First-principles data

1. CaH₄P₂O₈ (P1̄): r²SCAN+rVV10 theoretical Eg 6.54 eV
2. Nb₂CrRu (P4/mmm): DFT (r2SCAN) (remark: metallic, and in good metals electrons carry most of the heat) K/G 2.53, longitudinal wave speed cL 6.26 km/s, sound velocity vT (shear mode) 3.18 km/s, mean sound velocity vm 3.57 km/s, T_Debye 429 K, glass limit of κ_lat 1.1 W m⁻¹ K⁻¹
3. WNi₆Ag (P4/mmm): DFT (r2SCAN) resistivity × MFP, worst axis 47.2 ×10⁻¹⁶ Ω m²
4. AlAsO₃ (R3̄): r²SCAN+D4 4-phonon to total scattering rate ratio for heat-carrying modes (phonon BTE, r2SCAN, 300 K) 1.8 %, mean free path above which phonons carry half of the heat at 300 K (Boltzmann transport, r²SCAN) 175.4 nm, average lattice thermal conductivity κL at 300 K without isotope scattering (Boltzmann transport equation, r2SCAN) 40.06 W m⁻¹ K⁻¹
5. KSnSb (P6₃mc): HSE06+SOC S_undoped(600 K) -137 μV/K, S_undoped(900 K) -136 μV/K
6. AuAgIn₄ (P4/mmm), Cd substitutional on Ag (Cd_Ag), substituted fraction x = 1/4: DFT (PBEsol) (remark: doubtful) electronic density of states near the Fermi level (within about 0.4 eV) 0.337 states/eV per atom
7. NiAuSn (Pnma), (010) surface, no spin: DFT (r2SCAN) surface energy 1.08 J/m2
8. Hf₅ZrZn₆ (Immm): DFT (r2SCAN) ⟨V_Bader⟩(Hf) 16.7 Å³, ⟨V_Bader⟩(Zr) 16.4 Å³, ⟨V_Bader⟩(Zn) 18.8 Å³
9. Cs₃CrF₆ (C2/m): hybrid DFT (HSE06) theoretical min. direct gap 6.00 eV
10. Ni₄TiGeO₈ (F4̄3m): r²SCAN+U magnetization M 0.00 μ_B/atom
11. CaZn₂P (Cm): DFT (PBEsol) mass density 4.249 g/cc, average nearest-neighbor distance 2.512 Å, length of lattice vector a 10.23 Å, lattice parameter b 4.046 Å, cell length c 4.071 Å, lattice angle β of the conventional cell 110.6 deg
12. Ba₂CaIr (Immm): r²SCAN+rVV10 EFG Vzz (Ba) -2.49 ×10²¹ V/m², absolute value of the nuclear quadrupole coupling constant of barium 14.2 MHz, maximum barium nuclear quadrupole resonance (NQR) frequency 7.12 MHz, EFG Vzz (Ca) -5.07 ×10²¹ V/m², EFG asymmetry parameter η at the Ca site 0.04
13. Nb8Ag (I4/mmm), -1% biaxial strain in the (001) plane: DFT (r2SCAN) lowest zone-center optical phonon frequency (negative if imaginary) 110.4 cm⁻¹
14. Ti₂TaS₆ (P3̄1m): r²SCAN+rVV10 intensity reflection coefficient at 450 nm 28 %, intensity reflection coefficient at 550 nm 42 %, intensity reflection coefficient at 633 nm 40 %, intensity reflection coefficient at 650 nm 40 %
15. TaNb₅Mo₆ (Immm), ε_biax = +3% in the (100) plane, all other strains zero: DFT (r2SCAN) average nearest-neighbor distance 2.817 Å, shortest Ta nearest-neighbour distance 2.818 Å, longest Ta–neighbour distance in the first coordination sphere 2.872 Å
16. NiAs-type TiSb (P6₃/mmc): DFT (r2SCAN) log-log slope of magnetic moment versus volume 6.58, bulk modulus B 94.2 GPa
17. NaCl-type LiI(100) on top of tetragonal MgSiAs₂(001), fit 2: r²SCAN+rVV10 with HSE06 band edges ΔEv (LiI relative to MgSiAs₂) -1.73 eV, ΔEc (LiI relative to MgSiAs₂) 1.47 eV
18. Ti₂NbMo (F4̄3m): DFT (r2SCAN) m(Nb) 0.11 Bohr magnetons, m(Mo) -0.25 Bohr magnetons
19. W₃Ga (Pm3̄n): DFT (r2SCAN) EFG Vzz (W) -0.77 ×10²¹ V/m², EFG asymmetry parameter η at the W site 0.00, EFG Vzz (Ga) 0.00 ×10²¹ V/m²
20. CsGaSe₃ (P2₁/c), Cs vacancy (V_Cs), in the growth environment that most promotes this defect: r²SCAN+rVV10 with HSE06 band edges (remark: further charges may be stable) defect formation energy of the 0 charge state for EF at the valence band edge 0.96 eV, defect formation energy of the -1 charge state for EF at the valence band edge 1.61 eV
21. BaPdWO6 (P312): DFT (r2SCAN) EFG Vzz (Ba) -10.3 ×10²¹ V/m², EFG asymmetry parameter η at the Ba site 0.00, absolute value of the nuclear quadrupole coupling constant of barium 58.8 MHz, maximum barium nuclear quadrupole resonance (NQR) frequency 29.4 MHz, EFG Vzz (W) 11.2 ×10²¹ V/m², EFG asymmetry parameter η at the W site 0.00
22. Mg₂AuGaSe₄ (I4̄2m): r²SCAN+rVV10 (remark: has imaginary modes; without LO-TO splitting) highest phonon wavenumber at q = 0 (without LO–TO splitting) 290 cm⁻¹
23. NiPdSi (P6̄2m): DFT (r2SCAN) temperature coefficient of resistivity at 300 K 0.37 % per K, 77 K resistivity 3.0 μΩ cm, ρ_wire (8 nm, 300 K, best of three axes) 35 μΩ cm, electronic mean free path λ at T = 300 K weighted by contribution to the current 12 nm, Drude scattering time τ at 300 K 19 fs, Wiedemann–Franz electronic thermal conductivity at 300 K 40 W m⁻¹ K⁻¹
24. IrSn2 (Fm-3m), at 600 K: DFT (r2SCAN) (remark: metallic, and in good metals electrons carry most of the heat; by r2SCAN, their part is 49 W/(m K) at 300 K; the lattice part leaves out scattering by electrons, so may be too high) lattice heat conductivity 3.2 W m⁻¹ K⁻¹, κL (isotopically pure) 3.2 W m⁻¹ K⁻¹, lattice thermal conductivity at a crystallite size of 100 nm 2.6 W m⁻¹ K⁻¹, lattice heat diffusivity 1.7 mm²/s, constant-volume heat capacity 1.91 MJ/(m³ K), heat-capacity-weighted mean anharmonic linewidth relative to frequency (%) 3.2
25. Sc₂Rh₅In (Pbam): DFT (r2SCAN) resistivity × MFP, worst axis 18.0 ×10⁻¹⁶ Ω m²
26. Ni₃Ru₂Al₆ (011) (Immm), NM calculation: DFT (r2SCAN) surface energy 2.05 J/m2
27. Ag₂NiRhF₈ (001) (P2/m), outermost layer a half-occupied layer of Ag, subsurface 2 F: DFT (r2SCAN) m_loc of the uppermost Ni sites 1.55 Bohr magnetons
28. ZrCo₂Ga₅ (I4/mmm): DFT (r2SCAN) theoretical Eg 0.00 eV
29. Rb₂AgF₅ (P4/mmm): DFT (r2SCAN) isochoric specific heat capacity (298 K) 0.486 J g⁻¹ K⁻¹
30. MgZnTe₂ (R3m): r²SCAN+SOC Seebeck coefficient S (undoped, DOS scattering, 900 K) -923 μV/K
31. FeInO₃ (Pnma): r²SCAN+U 3d orbital population per Fe atom (occupied states) 5.6, Fe 3d-band center vs. VBM (occupied states) -5.68 eV, 5s orbital population per In atom (occupied states) 0.6, In 5s-band center vs. VBM (occupied states) -5.25 eV, 5p orbital population per In atom (occupied states) 0.7, In 5p-band center vs. VBM (occupied states) -3.65 eV
32. C₆H₉NO₆ (Cc): r²SCAN+SOC spin-splitting energy ΔE (VB) 0.00 meV, conduction-band spin splitting 0.00 meV